DFT results

Calculations on melt-quenched amorphous indium-selenium-sulfur (8 at.% In, 56 at.% Se and 36 at.% S) with r2SCAN with HSE06's shift (remark: a learned potential made the glass) yield a refractive index at 1550 nm of 2.508.
With r2SCAN with HSE06's shift, we obtain for melt-quenched amorphous germanium-arsenic-tellurium-selenium (17 at.% Ge, 8 at.% As, 30 at.% Te and 45 at.% Se) (remark: a learned potential made the glass) a refractive index at 1550 nm of 3.031.
Calculations on melt-quenched amorphous GeAs₄Se₅ with r2SCAN with HSE06's shift (remark: a learned potential made the glass) yield a refractive index at 1550 nm of 2.880.